{"formula": "Ca₂V₃O₈", "sg": "#12", "xc": "r²SCAN+U", "remark": "without scattering by spins", "κ_L along a at 300 K (BTE, r2SCAN+U) [W/(m K)]": 5.49, "κ_lat,b (300 K, BTE, r²SCAN+U) [W/(m K)]": 5.52, "phonon thermal conductivity in the c direction at 300 K from the BTE with r2SCAN+U force constants [W/(m K)]": 6.23, "largest eigenvalue of κ_lat (r2SCAN+U, phonon BTE, T = 300 K) [W/(m K)]": 6.37, "orientation-averaged κ_ph at 300 K with all elements monoisotopic (Boltzmann transport, r2SCAN with a Hubbard U correction) [W/(m K)]": 5.80}
{"formula": "AgCu₃O₄", "sg": "#84", "xc": "r²SCAN+U", "remark": "without scattering by spins", "κ_L along a at 300 K (BTE, r2SCAN+U) [W/(m K)]": 19.28, "κ_lat,b (300 K, BTE, r²SCAN+U) [W/(m K)]": 19.28, "phonon thermal conductivity in the c direction at 300 K from the BTE with r2SCAN+U force constants [W/(m K)]": 22.79, "largest eigenvalue of κ_lat (r2SCAN+U, phonon BTE, T = 300 K) [W/(m K)]": 22.79, "orientation-averaged κ_ph at 300 K with all elements monoisotopic (Boltzmann transport, r2SCAN with a Hubbard U correction) [W/(m K)]": 20.89}
{"formula": "alpha-CuV₂O₆", "xc": "r²SCAN+U+rVV10", "remark": "without scattering by spins", "κ_L along a at 300 K (BTE, r2SCAN+U) [W/(m K)]": 7.44, "κ_lat,b (300 K, BTE, r²SCAN+U) [W/(m K)]": 5.78, "phonon thermal conductivity in the c direction at 300 K from the BTE with r2SCAN+U force constants [W/(m K)]": 4.82, "orientation-averaged κ_ph at 300 K with all elements monoisotopic (Boltzmann transport, r2SCAN with a Hubbard U correction) [W/(m K)]": 5.63, "highest directional κ_L at 300 K (vdW-corrected r²SCAN+U) [W/(m K)]": 7.76}
{"formula": "MgNb₄VO₁₂", "sg": "#1", "xc": "r²SCAN+U", "remark": "without scattering by spins", "κ_L along a at 300 K (BTE, r2SCAN+U) [W/(m K)]": 6.28, "κ_lat,b (300 K, BTE, r²SCAN+U) [W/(m K)]": 6.79, "phonon thermal conductivity in the c direction at 300 K from the BTE with r2SCAN+U force constants [W/(m K)]": 4.50, "largest eigenvalue of κ_lat (r2SCAN+U, phonon BTE, T = 300 K) [W/(m K)]": 6.99, "orientation-averaged κ_ph at 300 K with all elements monoisotopic (Boltzmann transport, r2SCAN with a Hubbard U correction) [W/(m K)]": 5.85}